| Crystal | Symmetry | Theory | Remark | Result |
|---|---|---|---|---|
| cubic ordered Sr0.5Ca0.5Cd | Fm-3m | PET-MAD-S 1.6 (machine-learned potential) | - | minimum optical phonon frequency ω_min at the Γ point (imaginary modes negative) 64.11 cm⁻¹ |
| monoclinic SnTe4Tl2Zn2 | C2/m | DFT-r2SCAN | - | calculated bandgap 0.54 eV |
| Cu3O2(PO4) | Cmc21 | DFT-r2SCAN | Some of its fitted couplings may be false, so none of these values can be relied on | critical temperature for antiferromagnetic order 16 K; T_ord (mean field) 25 K; Weiss temperature 17 K; magnon bandwidth 28 meV; maximum magnon velocity 2.8 km s⁻¹; slowest spin-wave velocity v_sw 1.1 km s⁻¹ |
| tetragonal HfMg3Zn4 | I4/mmm | DFT-r2SCAN | - | interband ε_2 averaged over 800–2500 nm 42 |
| monoclinic LaMgMnO6Sn | Pc | r²SCAN+U | - | Sn 5s orbital occupancy per atom 0.6; occupied Sn 5s band center relative to the valence band maximum -7.06 eV; Sn 5p orbital occupancy per atom 0.9; occupied Sn 5p band center relative to the valence band maximum -4.44 eV; O 2p orbital occupancy per atom 5.0; occupied O 2p band center relative to the valence band maximum -2.70 eV |
| monoclinic Ni2O5Zr | P21/c | r²SCAN+U | the magnetic order is undecided | net magnetization 0.00 μB per atom |
| monoclinic Ca3Cu2Sn4 | C2/m | DFT-r2SCAN | metallic, and in good metals electrons carry most of the heat | bulk-to-shear modulus ratio 1.98; speed of sound (longitudinal) 4.04 km s⁻¹; sound velocity v_T (shear mode) 2.22 km s⁻¹; Debye-averaged speed of sound 2.47 km s⁻¹; θ_D 254 K; glass limit of κ_lat 0.56 W/m·K |
| orthorhombic MoNi5Pt6 | Immm | DFT-r2SCAN | - | V_zz at the Mo nucleus 1.15 ×10²¹ V/m²; Mo NQCC (absolute value) 0.613 MHz; highest pure quadrupole resonance frequency of molybdenum 0.182 MHz |
| hexagonal AsO4Tl3 | P63 | DFT-r2SCAN | - | V_zz at the Tl nucleus -15.4 ×10²¹ V/m²; EFG asymmetry parameter η at the Tl site 0.09; V_zz at the As nucleus 2.52 ×10²¹ V/m²; EFG asymmetry parameter η at the As site 0.00; As NQCC (absolute value) 18.9 MHz; highest pure quadrupole resonance frequency of arsenic 9.46 MHz |
| monoclinic Ba2CdO6Pu | P21/c | DFT-r2SCAN | - | hole eff. mass (6° from ab-plane normal) 12 m₀; b-axis hole effective mass 22 m₀; valence-band hole effective mass at an angle of 6° to a 26 m₀ |
| orthorhombic In4PbS7 | Pmn21 | r²SCAN+rVV10 | - | Pb 6s orbital occupancy per atom 1.9; occupied Pb 6s band center relative to the valence band maximum -6.86 eV; Pb 6p orbital occupancy per atom 1.4; In 5s orbital occupancy per atom 0.9; occupied In 5s band center relative to the valence band maximum -6.07 eV; In 5p orbital occupancy per atom 1.5 |
| Sc2FeRu3 | R-3m | DFT-r2SCAN | - | ħω_p 3.83 eV; r.m.s. Fermi speed 3.62 ×10⁵ m/s; product of resistivity and mean free path 13.4 ×10⁻¹⁶ Ω m²; min. plasma freq. 3.40 eV; ω_p,max 4.03 eV; resistivity–mean free path product along the best axis 12.4 ×10⁻¹⁶ Ω m² |